First-principles data

| Formula | Symmetry | measured | Method | Calculated E_gap [eV] |
|---|---|---|---|---|
| Hg7InS6Cl5 | No. 2 | Hg7InS6Cl5 (triclinic): band gap 2.54 eV | vdW-DF2 | 1.04 |
| IrSn3S | C2/c | - | HSE06 | 0.44 |